Calculated properties

Compound & Symmetry & Method & Result \\
\hline
K2UBr2Cl4 & C2/m, monoclinic & r2SCAN+U & formation energy relative to the convex hull 12 meV/atom; mass per unit volume 3.38 g/cm³ \\
SrCdGeSe4 & Ama2, orthorhombic & r2SCAN+rVV10 & formation energy relative to the convex hull 0.0 meV/atom; E_coh 3.65 eV/atom; mass per unit volume 5.05 g/cm³ \\
Ba4AgF10 & R-3m, rhombohedral & r2SCAN meta-GGA & formation energy relative to the convex hull 55 meV/atom; E_coh 4.88 eV/atom; mass per unit volume 5.08 g/cm³ \\
Rb2Zn2TeO6 & C2/m, monoclinic & r2SCAN meta-GGA & formation energy relative to the convex hull 25 meV/atom; E_coh 3.70 eV/atom; mass per unit volume 5.34 g/cm³; E_form (SOC) -1.530 eV/atom \\